Computed values

We ran r2SCAN on Ag$_2$AuMgY$_4$ [R$\bar{3}$m, no. 166] and found that its ε$_2$ at 0.5 eV excluding the intraband (Drude) term is 59, its ε$_2$ at 0.75 eV excluding the intraband (Drude) term is 47, its ε$_2$ at 1 eV excluding the intraband (Drude) term is 29, its ε$_2$ at 1.25 eV excluding the intraband (Drude) term is 17, its ε$_2$ at 1.5 eV excluding the intraband (Drude) term is 12 and its ε$_2$ at 2 eV excluding the intraband (Drude) term is 11.

When B$_2$Nb$_2$Ru [P4/mnc, no. 128] is calculated with r2SCAN, the ε$_2$ at 3 eV excluding the intraband (Drude) term is 23 and the ε$_2$ at 5 eV excluding the intraband (Drude) term is 14.